Calculations on rock-salt AlP (Fm-3m) with TM yield a cell volume V (Z = 4) of 125.4 Å³ and a volume per atom of 15.67 Å³.
Calculations on Y2MnIrPb2 (P-4m2, #115) with PBEsol yield a cell volume (Z = 1) of 136.7 Å³.
With PBEsol, we obtain for GeSn5N8 (Pm, #6) a unit cell volume of 218.6 Å³, a number of formula units Z of 1 and a volume per atom of 15.62 Å³.
Calculations on WAl3 (I4/mmm, #139) with r2SCAN yield a unit cell volume of 118.8 Å³, a number of formula units Z of 2 and a volume per atom of 14.85 Å³.